Calculated properties

We ran DFT (LDA) on dizirconium silicide (Zr2Si) (I4/mcm) and found that its unit-cell volume is 220.6 Å³ and its number of atoms in the cell is 12. We ran r2SCAN+rVV10 on K2NbOBr5 (P4mm) and found that its unit-cell volume is 247.8 Å³ and its number of atoms in the cell is 9. When lithium metathioborate (LiBS2) (I-42d) is calculated with DFT (PBE), the unit-cell volume (Z = 4) is 239.6 Å³. When Al4GaIr5 (P4/mmm) is calculated with hybrid DFT (HSE06), the unit-cell volume is 133.9 Å³ and the number of formula units Z is 1. When AsCd2Ge2P3 (C2) is calculated with hybrid DFT (HSE06), the unit-cell volume is 370.6 Å³, the number of formula units Z is 2 and the volume per atom is 23.16 Å³. When NaLaZr2O6 (Imm2) is calculated with SevenNet-0 (machine-learned potential), the unit-cell volume is 278.7 Å³ and the number of atoms in the cell is 20. When Br6Cs2Sb (Fm-3m) is calculated with DFT (r2SCAN), the unit-cell volume is 1322 Å³ and the number of formula units Z is 4. When Ni4Au2Ag3 (C2/m) is calculated with DFT (PBEsol), the unit-cell volume is 250.2 Å³ and the number of atoms in the cell is 18. We ran vdW-DF-cx on PtSe4Sn (P-3m1) and found that its unit-cell volume is 140.2 Å³ and its number of atoms in the cell is 6. When Au7Cu5Y (Imm2) is calculated with DFT (r2SCAN), the unit-cell volume is 419.4 Å³, the number of atoms in the cell is 26 and the volume per atom is 16.13 Å³. When Al3NiW2 (R-3m) is calculated with optB88-vdW, the unit-cell volume (hexagonal axes, 18 atoms) is 252.9 Å³. When Ag2Ga2Y (I4/mmm) is calculated with PET-OMAD-S (machine-learned potential), the unit-cell volume is 188.9 Å³ and the number of formula units Z is 2. When HfN5NbW (Cmc2_1) is calculated with DFT (r2SCAN), the unit-cell volume (Z = 4) is 414.7 Å³ and the volume per atom is 12.96 Å³. When rubidium magnesium hydride (RbMgH3) (R-3m) is calculated with r2SCAN+SOC, the unit-cell volume (hexagonal axes) is 680.2 Å³ and the number of formula units Z is 9. We ran r2SCAN+rVV10 on K2SnSe3 (P-1) and found that its unit-cell volume is 390.4 Å³ and its number of atoms in the cell is 12. When Pd3Sc2Zr (Immm) is calculated with PET-OMat-S (machine-learned potential), the unit-cell volume is 229.9 Å³, the number of formula units Z is 2 and the volume per atom is 19.15 Å³. We ran DFT (r2SCAN) on Fe3Ga2InIr3Ti3 (Imm2) and found that its unit-cell volume (24 atoms) is 329.4 Å³. We ran DFT (LDA) on CdTe3Zn2 (P3m1) and found that its unit-cell volume (Z = 1) is 176.9 Å³. We ran PBE+U on FeNi4Ag3O8 (C2/m) and found that its unit-cell volume is 348.8 Å³ and its number of formula units Z is 2. We ran DFT (PBEsol) on AlAs2Ga2P (I-4m2) and found that its unit-cell volume is 262.4 Å³ and its number of atoms in the cell is 12. When SSe3VW (P3m1) is calculated with PBE+D3(BJ), the unit-cell volume (Z = 1) is 113.3 Å³ and the volume per atom is 18.88 Å³. We ran DFT (r2SCAN) on GeHfPd (P-62m) and found that its unit-cell volume (9 atoms) is 151.7 Å³. We ran DFT (r2SCAN) on Fe7Mn (Im-3m) and found that its unit-cell volume (Z = 2) is 193.9 Å³ and its volume per atom is 12.12 Å³. When LaO6ScY2 (R3) is calculated with DFT (LDA), the unit-cell volume (hexagonal axes, Z = 3) is 406.2 Å³.